Hf$_2$Fe$_5$GeB$_2$ (P4/mbm, no. 127) by r2SCAN with spin–orbit coupling → m$_{orb}$(Hf) for M ∥ c -0.004 μ_B, hafnium orbital moment m$_{orb}$ for S ∥ a -0.005 μ_B
ZrCoNi (Imma, no. 74) by r2SCAN with spin–orbit coupling → μ$_{orb}$ of Co (spins ∥ b) 0.061 μ_B, μ$_{orb}$ of Ni (spins ∥ b) 0.000 μ_B
YFeGa2 (Cmmm) by r2SCAN with spin–orbit coupling → iron orbital moment m$_{orb}$ for S ∥ a 0.056 μ_B
Nb$_2$Mn$_3$Ir (C2/m, no. 12) by r2SCAN with spin–orbit coupling → orbital moment μ$_L$ of Nb with magnetisation parallel to [110] -0.003 μ_B, Nb orbital magnetic moment (spin quantization axis along [−0.49 1 −0.48]) 0.000 μ_B
CuMoO$_3$F$_2$ (P2$_1$/m, no. 11) by r2SCAN with spin–orbit coupling → orbital moment μ$_L$ of Cu with magnetisation parallel to [1 0 $\bar{2}$] 0.032 μ_B, μ$_{orb}$ of Cu (spins ∥ b) 0.054 μ_B
VPd$_{14}$Al (P4/mmm, no. 123) by r2SCAN with spin–orbit coupling → m$_{orb}$(V) for M ∥ c 0.003 μ_B
LaMn$_2$Ni$_3$ (P6/mmm, no. 191) by r2SCAN with spin–orbit coupling → m$_{orb}$(Ni) for M ∥ c 0.034 μ_B, nickel orbital moment m$_{orb}$ for S ∥ a 0.032 μ_B
TaCrGa (Imma, no. 74) by r2SCAN with spin–orbit coupling → m$_{orb}$(Cr) for M ∥ c -0.050 μ_B, chromium orbital moment m$_{orb}$ for S ∥ a -0.044 μ_B
Zr$_3$CoCu$_2$ (Cmmm, no. 65) by r2SCAN with spin–orbit coupling → μ$_{orb}$ of Co (spins ∥ b) 0.055 μ_B, μ$_{orb}$ of Cu (spins ∥ b) 0.007 μ_B, cobalt orbital moment m$_{orb}$ for S ∥ a 0.056 μ_B, copper orbital moment m$_{orb}$ for S ∥ a 0.007 μ_B
FeCoAlSi (Pmmm, no. 47) by r2SCAN with spin–orbit coupling → m$_{orb}$(Fe) for M ∥ c 0.006 μ_B
Ni$_2$RuRh$_5$ (I4/mmm, no. 139) by r2SCAN with spin–orbit coupling → m$_{orb}$(Ni) for M ∥ c 0.052 μ_B
Ta$_3$VMoSe$_{10}$ (R3m, no. 160) by r2SCAN with spin–orbit coupling → m$_{orb}$(V) for M ∥ c -0.010 μ_B